Simulation summary

We ran GGA-PBE on BaTe₂O₇ in Imma, #74 and found that its magnetic moment is 0.00 μB per formula unit.
We ran r²SCAN on LiAgRhCl₆ in P-31c, #163 and found that its magnetic moment is 1.0 μB/formula unit.
When Zr₂TiO₆ in P4₂/mnm, #136 is calculated with r²SCAN+rVV10, the total magnetic moment is 0.00 μB per formula unit.
When RhPdSi in F-43m, #216 is calculated with GGA-PBEsol, the net magnetisation per formula unit is 0.00 μ_B.
We ran GGA-PBEsol on RuCo2NiGe4 in Pm (remark: another spin order may be lower) and found that its magnetic moment is 0.90 μB per formula unit.
When NaLaS₂ in I4₁/amd, #141 is calculated with r²SCAN+rVV10, the net moment is 0.00 μB/formula unit.
We ran r²SCAN on Mg₃TeO₆ in R3, #146 and found that its net magnetic moment is 0.00 μB/formula unit.
When Fe₂SnSi in P-6m2, #187 is calculated with GGA-PBEsol (remark: another spin order may be lower), the magnetic moment per formula unit is 2.21 μB.
When Ni₂Bi in C2/m, #12 is calculated with r²SCAN+rVV10 (remark: the magnetic order is undecided), the net moment per formula unit is 1.08 μB.
When MnCo7 in P-6m2 is calculated with r²SCAN, the magnetic moment is 15.98 μB per formula unit.
When RbBa₄Sb₃O in I4/mcm, #140 is calculated with r²SCAN+rVV10, the magnetic moment is 0.00 μB/formula unit.
When EuGe2-type CaSi₂ is calculated with r²SCAN, the magnetic moment is 0.00 μB per formula unit.
We ran r²SCAN on LaLu₃Cr₆O₂₄ in P-1, #2 and found that its total magnetic moment is 0.00 μB per formula unit.
We ran r²SCAN+rVV10 on PbAuInO5 in P-1 and found that its net magnetisation per formula unit is 0.00 μ_B.
We ran r²SCAN on Cu2IO6 in P42/mnm and found that its M_tot is 0.00 μB per formula unit.
We ran r²SCAN+rVV10 on RbMnBi in P4/nmm, #129 and found that its net moment is 0.00 μB/formula unit.